| compound | symmetry | functional | result |
|---|---|---|---|
| CaPTe3 | R-3 | r2SCAN+rVV10 | density 4.55 g/cm³; cohesive energy 3.33 eV/atom |
| Zn3PoO6 | R3 | r2SCAN | density 7.35 g/cm³; energy above competing phases 74 meV/atom; cohesive energy 3.60 eV/atom |
| ScCuAl2 | Fm-3m | r2SCAN | density 4.24 g/cm³; cohesive energy 3.98 eV/atom; states at Fermi level 0.336 per eV per atom |
| Sr16Ge7O28(PO4) | P1 | r2SCANh | density 4.89 g/cm³; energy above competing phases 43 meV/atom |
| NiPd2Zn | I4/mmm | r2SCAN | density 10.41 g/cm³; energy above competing phases 77 meV/atom; cohesive energy 3.86 eV/atom; states at Fermi level 0.94 per eV per atom |
| CaLaHOCl2 | P4/nmm | r2SCAN | density 4.02 g/cm³; energy above competing phases 16 meV/atom; cohesive energy 4.91 eV/atom |
| ordered Mg0.2Zn0.8Te | I-4 | r2SCAN | density 5.187 g/cm³; mean distance to the nearest neighbour 2.664 Å; lattice constant a 9.775 Å; lattice constant c 6.191 Å; mean distance from the Te site to its 4 nearest neighbours 2.679 Å |
| MnOs2B | R3m | r2SCAN | density 15.32 g/cm³; energy above competing phases 143 meV/atom; cohesive energy 6.51 eV/atom; states at Fermi level 0.48 per eV per atom |
| YWN2 | P-1 | r2SCAN | density 10.54 g/cm³; cohesive energy 6.48 eV/atom |
| Na2Pb3S4 | C2/m | r2SCAN+rVV10 | density 5.41 g/cm³; energy above competing phases 40 meV/atom; cohesive energy 3.48 eV/atom |
| YIrO4 | P21/c | r2SCAN | density 7.88 g/cm³; energy above competing phases 11 meV/atom; cohesive energy 5.87 eV/atom |
| V4SiC2 | Cmcm | r2SCAN | density 5.59 g/cm³; energy above competing phases 54 meV/atom; cohesive energy 6.12 eV/atom; states at Fermi level 0.53 per eV per atom |